Computed values

When tetragonal ZnFeBa₂N (No. 123) is calculated with SCAN+rVV10 (remark: not the ground state; doubtful), the unit-cell volume (Z = 1) is 117.1 Å³.